DFT results

Crystal, Symmetry, Method, g(E_F) [per eV per atom]
Sc2VB6, P6/mmm, r²SCAN, 0.17
Nb3S5, P1, r²SCAN, 0.057
Zn2Au2Sb, I4/mmm, r²SCAN, 0.35
AlCuPdNi, I-4m2, r²SCAN, 0.26
AuBa3Si2, P21/c, r²SCAN, 0.49
NbMo, P4/nmm, r²SCAN, 0.57
ZrTiMn11, Cm, r²SCAN, 0.47
Nb2LaN4, Cmcm, r²SCAN, 0.19
EuOI (europium oxyiodide), P4/nmm, r2SCAN+rVV10, 0.68
Ga3Au6La2, R-3c, r²SCAN, 0.51
AgPtRhBa6, P-31c, r²SCAN, 0.55
Ir2NiV, R-3m, r²SCAN, 0.59